{"formula": "perovskite strontium tin oxide", "sg": "Pnma", "case": "Ba_Sr defect, substituted fraction x = 1/8", "xc": "r2SCAN+D3(BJ)-ATM+SOC", "substitution energy [eV]": 0.3}
{"formula": "Zn6Au4La", "sg": "P-6m2", "xc": "r²SCAN", "mean Bader basin volume (La) [Å³]": 22.4, "mean Bader basin volume (Au) [Å³]": 23.3, "mean Bader basin volume (Zn) [Å³]": 13.7}
{"formula": "BeLiAs", "sg": "P4/nmm", "xc": "r2SCAN shifted to the HSE06 gap", "theoretical onset above band gap [eV]": 1.20, "onset of direct absorption at 10 per μm [eV]": 3.74, "direct absorption at 589 nm [per μm]": 0.060, "efficiency of an ideal solar cell 0.5 μm thick by direct absorption [%]": 5.7}
{"formula": "Al3AgCu2O6", "sg": "C2/m", "xc": "HSE06+BSE", "refractive index at 589 nm with excitons": 2.462}
{"formula": "double perovskite UCoSr2O6", "xc": "r2SCAN+U", "energy above hull [meV/atom]": 12, "density [g/cm³]": 6.82}
{"formula": "Ti2CeSrO6", "sg": "I-42m", "xc": "r2SCAN+U", "theoretical whole band gap of the insulating spin [eV]": 1.85}
{"formula": "La3IrSn3Ge2", "sg": "P-62m", "xc": "r²SCAN", "interband ε2 (0.5 eV)": 47, "interband ε2 (0.75 eV)": 47, "interband ε2 (1 eV)": 32, "interband ε2 (1.25 eV)": 25, "interband ε2 (1.5 eV)": 27, "interband ε2 (2 eV)": 18}
{"formula": "NiAlF6", "sg": "R-3", "xc": "LDA", "remark": "doubtful: it includes the strain energy of another functional's geometry", "formation energy [eV/atom]": -2.7}
{"formula": "bixbyite diindium trioxide", "sg": "Ia-3", "case": "nearest-neighbor Ti_In–Hf_In pair", "xc": "HSE06", "binding energy (positive if they attract) (Hf_In(+1) + Ti_In(+1) → Hf_In–Ti_In(+2)) [eV]": -0.24}
{"formula": "GaPd5Se", "sg": "P4/mmm", "xc": "r²SCAN", "colour CIELAB (L*)": 82, "colour CIELAB (a*)": 3, "colour CIELAB (b*)": 2, "colour CIELAB (C*)": 3}
{"formula": "U2Tl3NaS6", "sg": "C2/m", "xc": "HSE06", "theoretical least direct gap [eV]": 1.98}
{"formula": "hexagonal strontium (10-11) contact on tetragonal Ba2ZnN2 (001)", "xc": "r2SCAN+rVV10 with HSE06 band edges", "remark": "this method failed a lab check: a barrier's change between two metals on one substrate", "electron barrier [eV]": 0.142, "hole barrier [eV]": 1.04}
{"formula": "C8H9N3O2S2", "sg": "P-1", "xc": "r2SCAN+rVV10", "bulk modulus [GPa]": 15}
{"formula": "Ga2BaTe4", "sg": "I422", "xc": "r2SCAN+rVV10", "electron mass (in the ab plane) [m_e]": 0.25, "electron mass (along c) [m_e]": 0.24}
{"formula": "CuPtSr2N", "sg": "P4/mmm", "xc": "r²SCAN", "mean Bader charge (Sr) [e]": 1.40, "mean Bader charge (Pt) [e]": -1.46, "mean Bader charge (Cu) [e]": 0.25, "mean Bader charge (N) [e]": -1.60}
{"formula": "Mn2TiO6", "sg": "P-31m", "case": "(10-10) surface, ending in half a plane of MnO2 over half a plane of MnO2 and TiO2", "xc": "r2SCAN+U", "outer atoms move out from slab middle (O) [Å]": 0.04, "outer atoms move out from slab middle (Mn) [Å]": -0.26}